In experiments on Ca2GeS4 (Pnma), the density is 2.58 g/cm³ (orthorhombic). With r2SCAN, we obtain for olivine-type Ca₂GeS₄ a D_calc of 2.62 g/cc, a formation energy ΔEcp relative to the most competing phases of -30 meV per atom and a cohesive energy (E_coh) of 4.45 eV atom⁻¹.

With a learned potential, we obtain for melt-quenched amorphous Ga–Ge–Te–Se (12 at.% Ga, 31 at.% Ge, 13.7 at.% Te and 43.3 at.% Se) a mass density ρm of 4.787 g/cc, a number density (ρN) of 34.921 atoms/nm³ and a mean coordination number (MCN) of 2.997.

Calculations on melt-quenched amorphous Sb–Te (22 at.% Sb and 78 at.% Te) with r2SCAN+rVV10 (remark: a learned potential made the glass) yield a material density of 5.897 g/cc, a Young's modulus (Y) of 20.910 GPa, an average CN of 2.523, a bond length (mean) of 2.899 Å and a formation energy per atom (E_form) of 0.054 eV atom⁻¹.

Calculations on Ta2N3 (space group Cmcm) with r2SCAN yield a D_calc of 12.83 g/cc, a cohesive energy (E_coh) of 7.25 eV atom⁻¹ and an electronic density of states at the Fermi level N(EF) of 0.17 per eV per atom.

With r2SCAN+rVV10, we obtain for SbSe₂ (space group P3̄m1) a D_calc of 5.83 g/cc, a cohesive energy (E_coh) of 2.92 eV atom⁻¹ and an electronic density of states at the Fermi level N(EF) of 0.523 per eV per atom.

Calculations on Co12Zn3InN3 (space group P4mm) with r2SCAN yield a D_calc of 8.56 g/cc, a formation energy ΔEcp relative to the most competing phases of 49 meV per atom, a cohesive energy (E_coh) of 4.09 eV atom⁻¹ and an electronic density of states at the Fermi level N(EF) of 0.43 per eV per atom.

As measured, VSbO4 (P42/mnm) has a density of 5.98 g/cm³. Calculations on VSbO₄ (space group C2/c) with r2SCAN yield a D_calc of 4.94 g/cc and a cohesive energy (E_coh) of 5.11 eV atom⁻¹.

In experiments on GaAgSe2 (I-42d), the density is 5.71 g/cm³ (single crystal). Calculations on GaAgSe₂ (space group Pmn2₁) with r2SCAN+rVV10 yield a D_calc of 5.62 g/cc.

With r2SCAN+rVV10, we obtain for Si₂O₉P₂ (space group P1) a D_calc of 2.68 g/cc, a formation energy ΔEcp relative to the most competing phases of 7 meV per atom and a cohesive energy (E_coh) of 5.93 eV atom⁻¹.

Calculations on a-Ti–Zr–Si–B (55 at.% Ti, 23 at.% Zr, 17 at.% Si and 5 at.% B) with r2SCAN (remark: a learned potential made the glass) yield a material density of 5.012 g/cc, an average CN of 11.857, a bond length (mean) of 2.910 Å and a formation energy per atom (E_form) of -0.256 eV atom⁻¹.

With r2SCAN+U+rVV10, we obtain for Sn2VO5 (space group C2/m) a D_calc of 6.39 g/cc, a formation energy ΔEcp relative to the most competing phases of 259 meV per atom and an electronic density of states at the Fermi level N(EF) of 0.23 per eV per atom.

With r2SCAN, we obtain for Zn₃Tl₂Se₄ (space group P2/c) a D_calc of 6.62 g/cc and a cohesive energy (E_coh) of 2.75 eV atom⁻¹.